Computed values

Calculations on Sr2Pt3ZnAs4 (space group P-4m2) with DFT (r2SCAN) yield an ε2 at 0.5 eV excluding the intraband (Drude) term of 51, an ε2 at 0.75 eV excluding the intraband (Drude) term of 32, an ε2 at 1 eV excluding the intraband (Drude) term of 28, an ε2 at 1.25 eV excluding the intraband (Drude) term of 24, an ε2 at 1.5 eV excluding the intraband (Drude) term of 19 and an ε2 at 2 eV excluding the intraband (Drude) term of 9.2.
Calculations on the La-Co-Ni compound LaCo₄Ni (space group P6̄m2) with DFT (r2SCAN) yield a maximum local moment m_max of 1.82 μ_B, a Js of 0.88 T, a magnitude of the spin polarization at the Fermi level of 61 % and a magnetic energy difference ΔE = E_other − EFM (lowest-energy other order) of 37 meV per magnetic atom.
Calculations on the silver zinc cobalt fluoride Ag₂ZnCoF₆ (space group P2₁/c) with r2SCAN+U yield a n(Ag 4d) per atom summed over filled states of 10, a centre of gravity of the occupied Ag 4d states with respect to the top of the valence band of -0.68 eV, a n(Zn 3d) per atom summed over filled states of 10, a centre of gravity of the occupied Zn 3d states with respect to the top of the valence band of -4.12 eV, a n(Co 3d) per atom summed over filled states of 7.1 and a centre of gravity of the occupied Co 3d states with respect to the top of the valence band of -2.14 eV.
Calculations on the (110) surface of Cu3PSe3S (space group Cm) (ending in half a plane of Cu over Se, Cu and S, from the bulk band edges) with DFT (r2SCAN) yield a surface ionization potential of 4.6 eV.